Within PET-OMAD-S (machine-learned potential), Ca1 Ga1 Ge1 H1 [No. 156] is found to have a formation energy per atom of -0.49 eV/atom. Within r2SCAN+rVV10, Hg4 Se1 Te3 [No. 215] is found to have a formation energy per atom of -0.17 eV/atom. Within PET-MAD-S 1.6 (machine-learned potential), wurtzite AlN [No. 186] (+0.5% biaxial strain in the (10-10) plane) is found to have a strain-induced change in total energy of 0.661 meV atom⁻¹ and an average of the two in-plane principal stresses (tension taken as positive) of 2.004 GPa. Within DFT-r2SCAN, Na2 O3 Zn2 [No. 12] (temperature: 300) is found to have a phonon mean free path at 50% cumulative lattice thermal conductivity at 300 K (BTE, r2SCAN) of 17.4 nm.